With r²SCAN, we obtain for Au4ZnIn (space group Imma) a mean Bader basin volume (Au) of 19.9 Å³, a mean Bader basin volume (Zn) of 11.8 Å³ and a mean Bader basin volume (In) of 16.9 Å³.
Calculations on Al2BiAs (space group I-42d) with r²SCAN yield an electronic permittivity by r2SCAN of 11.08.
Calculations on Fr3SiTe3 (space group C2/m) with r²SCAN+rVV10 yield an energy above hull of 0.0 meV/atom, a density of 5.47 g/cm³ and a formation energy with spin-orbit coupling of -0.960 eV/atom.
Calculations on B hopping between interstitial positions in HZO (ordered ferroelectric, +3 charge state) with r²SCAN (remark: this method missed its lab check) yield a migration barrier (along [1 0 0]) of 0.84 eV.
With HSE06, we obtain for PaVCo2H6 (space group R-3m) a calculated gap of one spin of 0.66 eV.
With r²SCAN+rVV10, we obtain for amorphous As17Sb50Se33 (remark: a learned potential made the glass) a density of 5.61 g/cm³.
Calculations on a F vacancy defect (Vac_F) in LiTiF5 (space group C2/c) (site 8f at 0.03 0.26 0.46) with r²SCAN with HSE06 band edges (remark: further charges may be stable; Its formation energy is below zero at every Fermi level, so either the crystal takes up this defect in bulk, or a competing phase that would limit it isn't listed) yield an emission width at 300 K (hole capture at charge 0) of 0.86 eV.
Calculations on TaFeNiRh (space group Pmmm) with r²SCAN yield a resistivity times mean free path along worst axis of 19.5 ×10⁻¹⁶ Ω m² and a spin polarisation of current of -52 %.